Formula  Method  Remark  Result
Pm-3m MgAg(110) on P63/mmc Na3P(10-11)  r2SCAN+rVV10  this method failed a lab check: work of separation  work of interfacial separation 0.75 J m⁻²
cubic CdSe(110)/cubic CsBr(110)  r2SCAN+rVV10  -  work of interfacial separation 0.349 J m⁻²; shortest interfacial contact distance 3.13 angstrom; dipole potential step across the interface 1.91 eV
P63/mmc BN(0001) on Pnma GeS(100)  r2SCAN+rVV10  -  work of interfacial separation 0.353 J m⁻²; shortest interfacial contact distance 3.36 angstrom; dipole potential step across the interface -0.279 eV
orthorhombic MgGeN2(010)/cubic MgAl2O4(111)  r2SCAN+rVV10  -  work of interfacial separation 2.31 J m⁻²; shortest interfacial contact distance 1.83 angstrom; dipole potential step across the interface 2.67 eV